Simulation summary

compound & symmetry & system & functional & result & expt. \\
\hline
L12 CrNi3 & Pm-3m & - & r2SCAN & lowest optical phonon frequency at Γ (imaginary shown as negative) 220.3 cm-1 & - \\
SiP & C2/m, #12 & - & PET-MAD-S 1.6+D3(BJ) (machine-learned potential) & lowest optical phonon frequency at Γ (imaginary shown as negative) 94.99 cm-1 & - \\
Cu2ZnGeTe4 & I-42m, #121 & -0.75% uniaxial strain along [100] & r2SCAN & lowest optical phonon frequency at Γ (imaginary shown as negative) 55.10 cm-1 & - \\
wurtzite BP & - & - & GFN1-xTB (tight binding) & lowest optical phonon frequency at Γ (imaginary shown as negative) 191.6 cm-1 & - \\
strontium gold arsenide Sr2AuAs & R-3m, #166 & - & vdW-DF3-opt1 & lowest optical phonon frequency at Γ (imaginary shown as negative) 67.48 cm-1 & - \\
K3F2Br & Immm, #71 & +1.5% uniaxial strain along [100] & PBEsol & lowest optical phonon frequency at Γ (imaginary shown as negative) 47.33 cm-1; mean high-frequency relative permittivity 2.257; static refractive index n(0) averaged over directions 1.502 & - \\
Y2CN2O2 & P-3m1, #164 & +2.25% shear strain between [11-20] and [1-100] & PBEsol & lowest optical phonon frequency at Γ (imaginary shown as negative) 119.9 cm-1; mean high-frequency relative permittivity 4.123; static refractive index n(0) averaged over directions 2.031 & - \\
zincblende MgSe & - & +2.4% biaxial strain in the (111) plane, other dimensions held & PBEsol & lowest optical phonon frequency at Γ (imaginary shown as negative) 250.3 cm-1; mean high-frequency relative permittivity 4.749; static refractive index n(0) averaged over directions 2.179; birefringence (ne − no) -0.005 & unstrained MgSe (rock salt, Fm-3m): refractive index = 2.44 (at 589 nm); unstrained MgSe (rock-salt, Fm-3m): electronic permittivity = 5.95 \\